r²SCAN-L predicts that SrAg4In [F-43m, no. 216] has a conventional cell volume of 526.2 Å³, a number of formula units Z of 4 and a volume per atom of 21.93 Å³.
PBEsol predicts that La2GaTe [Cmcm, no. 63] has a unit cell volume (Z = 4) of 482.2 Å³.
vdW-DF-cx gives W2CrMoO12 [Imm2, no. 44] a cell volume (Z = 2) of 442.0 Å³ and a volume per atom of 13.81 Å³.
r²SCAN+rVV10 predicts that Rb3KNa2Bi2 [P3m1] has a conventional cell volume of 332.7 Å³, a number of formula units Z of 1 and a volume per atom of 41.59 Å³.
MACE-MPA-0 (machine-learned potential) predicts that gray tin (Sn) has a unit cell volume of 286.4 Å³ and a number of atoms in the cell of 8.
rMS-RPBEl gives Rb2CaBr4 [I4/mmm, no. 139] a conventional cell volume of 615.1 Å³ and a number of formula units Z of 2.
PBE predicts that Pb2SSe [Imma] has a volume of the unit cell (32 atoms) of 914.1 Å³ and a volume per atom of 28.57 Å³.
vdW-DF3-opt1 predicts that RuLiZn2 [P4/mmm, no. 123] has a cell volume (4 atoms) of 52.09 Å³.
r²SCAN+rVV10 gives Ti5Re4Hg3 [P4/mmm, no. 123] a unit cell volume (12 atoms) of 199.4 Å³.
MACE-MPA-0 (machine-learned potential) predicts that Ni6GaAl5 [Cmmm] has a unit cell volume (Z = 2) of 289.5 Å³ and a volume per atom of 12.06 Å³.
r²SCAN+rVV10 predicts that NaRhTe2 [P-3m1, no. 164] has a cell volume V (4 atoms) of 98.80 Å³ and a volume per atom of 24.70 Å³.
r²SCAN+rVV10 gives TiTa2Se4 [C2/m, no. 12] a unit cell volume (Z = 2) of 275.4 Å³.
r2SCAN gives Fe2RhB [Cmcm] a cell volume of 175.4 Å³, a number of formula units Z of 4 and a volume per atom of 10.96 Å³.
GAM gives Sn4HgSe5 [I4/mmm] a volume of the unit cell (Z = 2) of 605.4 Å³.
r2SCAN predicts that Ba2GeSe [Cmcm, no. 63] has a cell volume V of 570.1 Å³, a number of formula units Z of 4 and a volume per atom of 35.63 Å³.
optB86b-vdW predicts that GdVO4 [I41/amd, no. 141] has a unit cell volume (24 atoms) of 330.7 Å³ and a volume per atom of 13.78 Å³.